Calculated properties

r²SCAN+rVV10 with HSE06 band edges predicts that a Na (100) [Im-3m] contact to GaP (110) [F-43m] (remark: this method failed a lab check: a barrier's change between two metals on one substrate) has an n-type barrier height of 1.54 eV and a p-type barrier height of 0.677 eV. As measured, Na on GaP has a Schottky barrier for holes of 1.1 eV ((110) face, laterally homogeneous, image-force corrected, I/V). r²SCAN+rVV10 with HSE06 band edges predicts that Au (001)/HfO$_2$ (100) (polar orthorhombic hafnia structure) has an n-type barrier height of 2.49 eV. In experiments on Au on HfO2, the Schottky barrier for electrons is 3.7 eV (film, internal photoemission).